{"compound": "orthorhombic Mo3Nb", "space_group": "Immm", "method": "r²SCAN", "volume of the unit cell (Z = 2) [Å³]": 129.0, "volume per atom [Å³]": 16.12}
{"compound": "trigonal ZnCoOSe", "space_group": "P3m1", "method": "CHGNet 0.3.0 (machine-learned potential)", "conventional cell volume [Å³]": 68.01, "number of atoms in the cell": 4, "volume per atom [Å³]": 17.00}
{"compound": "tetragonal NiCoCaGe2", "space_group": "I-4m2", "method": "optPBE-vdW", "volume of the unit cell [Å³]": 167.6, "number of formula units Z": 2}
{"compound": "rhombohedral Al3Ga2InSb6", "space_group": "R3", "method": "PET-MAD-S 1.6+D3(BJ) (machine-learned potential)", "unit-cell volume (hexagonal axes) [Å³]": 1068, "number of formula units Z": 3}
{"compound": "orthorhombic AlGaSb2", "space_group": "Pmm2", "method": "PET-OMAD-S (machine-learned potential)", "cell volume [Å³]": 345.9, "number of formula units Z": 3, "volume per atom [Å³]": 28.82}
{"compound": "rhombohedral CrMoB4", "space_group": "R-3m", "method": "r²SCAN", "unit cell volume (hexagonal axes, Z = 6) [Å³]": 303.8}
{"compound": "monoclinic NiPt4IrSi4", "space_group": "Pm", "method": "PET-OMat-S (machine-learned potential)", "cell volume [Å³]": 145.6, "number of atoms in the cell": 10}
{"compound": "rhombohedral Ti5Sc3N8", "space_group": "R-3m", "method": "r²SCAN", "cell volume (hexagonal axes, 48 atoms) [Å³]": 483.8}
{"compound": "VCoNiSi6", "space_group": "I4mm", "method": "GGA-PBEsol", "unit cell volume (18 atoms) [Å³]": 241.2}
{"compound": "spinel ZnCr2S4", "space_group": "Fd-3m", "method": "GGA-PBE", "conventional cell volume [Å³]": 1004, "number of atoms in the cell": 56}
{"compound": "trigonal Zn2CdS2Te", "space_group": "P3m1", "method": "PET-OMAD-S (machine-learned potential)", "conventional cell volume (6 atoms) [Å³]": 143.5}
{"compound": "trigonal Ti4W3Ta2", "space_group": "P-3m1", "method": "BEEF-vdW", "volume of the conventional unit cell [Å³]": 150.7, "number of atoms in the cell": 9, "volume per atom [Å³]": 16.74}
{"compound": "trigonal Zn5MgSe2Te4", "space_group": "P3m1", "method": "GGA-PBEsol", "cell volume (Z = 1) [Å³]": 321.1, "volume per atom [Å³]": 26.76}
{"compound": "CaNi3GeO8", "space_group": "R-3m", "method": "r²SCAN", "volume of the conventional unit cell (hexagonal axes, Z = 3) [Å³]": 455.1}
{"compound": "Pt", "space_group": "Fm-3m", "method": "GFN1-xTB (tight binding)", "unit cell volume [Å³]": 69.27, "number of atoms in the cell": 4, "volume per atom [Å³]": 17.32}
{"compound": "hexagonal In3PtPd2Zr3", "space_group": "P-62m", "method": "HSE", "volume of the unit cell [Å³]": 175.0, "number of formula units Z": 1, "volume per atom [Å³]": 19.45}